DFT results

HSE06 hybrid DFT predicts that KMgAlAs$_{2}$ [P2$_{1}$/c] has a net moment per formula unit of 0.00 μB. r2SCAN meta-GGA predicts that gamma-tellurium dioxide [P2$_{1}$2$_{1}$2$_{1}$] has a net moment per formula unit of 0.00 μB. r²SCAN+rVV10 predicts that Cs$_{2}$SrUSe$_{4}$ [P2/m] has a net moment per formula unit of 0.00 μB. r²SCAN+rVV10 predicts that rhombohedral perovskite barium cerate has a net moment per formula unit of 0.00 μB. r2SCAN meta-GGA predicts that Mn$_{2}$FeGa$_{3}$ [P4/mmm] (remark: other calculations of this phase find no net moment) has a net moment per formula unit of 2.36 μB. r2SCAN meta-GGA gives VMo$_{2}$C$_{2}$ [Cm] a net moment per formula unit of 0.00 μB. optB86b-vdW predicts that BeHCO [P$\bar{3}$m1] has a net moment per formula unit of 0.00 μB. r2SCAN meta-GGA predicts that Fe$_{3}$GeTe [P$\bar{6}$m2] has a net moment per formula unit of 7.89 μB. r2SCAN meta-GGA predicts that Zr3WN6 [Ia-3] has a net moment per formula unit of 0.00 μB. HSE06 hybrid DFT gives Ca$_{4}$Zr$_{4}$Ge$_{7}$O$_{24}$(CO$_{4}$) [P1] a net moment per formula unit of 0.00 μB. r²SCAN+U gives Ba$_{4}$YNp$_{3}$O$_{12}$ [C2/m] a net moment per formula unit of 0.00 μB. r²SCAN+rVV10 predicts that Zr$_{2}$Sn [I4/mcm] has a net moment per formula unit of 0.00 μB. r²SCAN+U gives NiMn(HF$_{2}$)$_{2}$F$_{2}$ [P2$_{1}$/c] a net moment per formula unit of 3.0 μB. r2SCAN meta-GGA predicts that CuRuF$_{6}$ [P$\bar{1}$] has a net moment per formula unit of 3.00 μB. GGA-PBE predicts that Cr$_{6}$PSb$_{5}$ [R32] (remark: another spin order may be lower) has a net moment per formula unit of 14.01 μB. r²SCAN+U gives NiTiTeO6 [R3] (remark: the magnetic order is undecided) a net moment per formula unit of 0.00 μB.